Simulation summary

At the r2SCAN level, trigonal NiO6SrTe (P312) shows a powder d of 9.49 pm/V, a largest d with pump and harmonic polarised alike of 13.7 pm/V and a Miller ratio of 0.180 pm/V.